Calculated properties

crystal, symmetry, theory, result
cesium monoxide (Cs2O), "Fm-3m, No. 225", DFT (r2SCAN), unit-cell volume (12 atoms) 374.5 Å³
BrKO3, "R3m, No. 160", PET-OMat-S (machine-learned potential), "unit-cell volume (hexagonal axes, 15 atoms) 283.9 Å³; volume per atom 18.93 Å³"
TaRhSi, Pnma, r2SCAN+D3(BJ), unit-cell volume (Z = 4) 171.6 Å³
Cd2Cl7Rb3, "I4/mmm, No. 139", SevenNet-l3i5 (machine-learned potential), unit-cell volume (Z = 2) 756.0 Å³
ZrCuGe, P4/nmm, r2SCAN+SOC, unit-cell volume (Z = 2) 97.64 Å³
H3Rb3S2Si, "I4cm, No. 108", hybrid DFT (HSE06), unit-cell volume (Z = 4) 938.2 Å³
Ag3AlGa2Se6, "I-4, No. 82", DFT (r2SCAN), unit-cell volume (Z = 4) 1189 Å³; volume per atom 24.78 Å³
Mo3S10W2, "Cm, No. 8", r2SCAN+D3(BJ), unit-cell volume 536.8 Å³; number of formula units Z 2
FMn6O11, "C2, No. 5", r2SCAN+U, unit-cell volume (36 atoms) 343.1 Å³; volume per atom 9.530 Å³
Pt6SnY, "P4/mmm, No. 123", DFT (r2SCAN), unit-cell volume (Z = 1) 134.0 Å³
CNbSnV, "P-3m1, No. 164", PET-MAD-S 1.6 (machine-learned potential), unit-cell volume (Z = 2) 117.5 Å³
Ca7Ni12O32Ti, "Cm, No. 8", r2SCAN+U, unit-cell volume 1138 Å³; number of formula units Z 2
AgAlSeS, I212121, PET-OMat-S+D3(BJ) (machine-learned potential), unit-cell volume 358.4 Å³; number of formula units Z 4
zinc silicon nitride (ZnSiN2), "P-6m2, No. 187", r2SCAN+rVV10, unit-cell volume (4 atoms) 46.89 Å³
PbTiO3, Imma, DFT-PBEsol, unit-cell volume (20 atoms) 241.1 Å³
GeTi2, "I4/mcm, No. 140", DFT (r2SCAN), unit-cell volume 193.7 Å³; number of atoms in the cell 12